Simulation summary

Within r²SCAN+U, Ag₂F₆V(101) surface (P4₂/mnm, No. 136) (terminated by Ag over F) is found to have a μ_loc (topmost V atoms) of 0.78 μB. full-Heusler Pd₂ScSn was studied in DFT-r2SCAN, where its C11 equals 160 GPa, its C12 equals 126 GPa and its C44 equals 63.8 GPa. Bi₂CsF₈Rb (C2, No. 5) was studied in DFT-PBEsol, where its ΘD (elastic) equals 233.5 K. LiBF₄·H₂O (Pnna, No. 52) was studied in r²SCAN shifted to the HSE06 gap, where its real part of the refractive index for E ∥ a at 589 nm equals 1.37, its nb(589 nm) equals 1.35 and its refractive index n in the crystallographic c direction at λ = 589 nm equals 1.37. Within r²SCAN shifted to the HSE06 gap, Cu₂NpS₄Tl₂ (C2/m, No. 12) is found to have a nb(589 nm) of 3.28, a principal refractive index at 589 nm (axis inclined 4° to c) of 3.36 and a refractive index nearly perpendicular to (100) at a wavelength of 589 nm of 4.11. SrCaNi(PO4)2 (P-1) was studied in r²SCAN+U, where its elastic shear modulus equals 42 GPa and its Young's modulus equals 109 GPa. Within DFT-r2SCAN, BiCa₂InO₆ (R-3, No. 148) is found to have a root-mean-square displacement of Ca along one axis at 0 K of 0.052 Å, a root-mean-square displacement of Bi along one axis at 0 K of 0.027 Å, a root-mean-square displacement of In along one axis at 0 K of 0.032 Å and a root-mean-square displacement of O along one axis at 0 K of 0.062 Å. Within DFT-r2SCAN, BiFO₃Te (Pca2₁, No. 29) is found to have a position of the strongest Raman peak of 56 cm⁻¹, an area % of the strongest Raman peak of 29, a scattering efficiency of the strongest Raman-active phonon of 730 ×10⁻⁹ per cm per sr, a total Raman scattering efficiency of 2600 ×10⁻⁹ per cm per sr and a ⟨ε∞⟩ of 4.60. The Al(N) defect in Al₃N₄Sc (Cm, No. 8) (on the 2a site, fractional coordinates 0.3, 0, 0.29) was studied in r²SCAN with HSE06 band edges, where its (0/-) acceptor level above the valence band equals 3.43 eV, its (0/-) acceptor level below the conduction band equals 1.60 eV, its (-/2-) double acceptor level above the valence band equals 4.07 eV and its (-/2-) double acceptor level below the conduction band equals 0.96 eV. K₃O₁₃Si₂Ta₃ (P-62m, No. 189) was studied in DFT-r2SCAN, where its formation energy from the elements equals -2.98 eV/atom. CuSiTe₃ (P-31m, No. 162) was studied in rev-vdW-DF2, where its crystal density equals 6.07 g/cm^3, its energy relative to competing phases equals 82 meV/atom and its total DOS at the Fermi energy equals 0.66 per eV per atom. Within DFT-r2SCAN, MgRu2Zn (P4mm) is found to have an average Mg Bader charge of 1.56 e, an average Ru Bader charge of -0.63 e and an average Zn Bader charge of -0.30 e.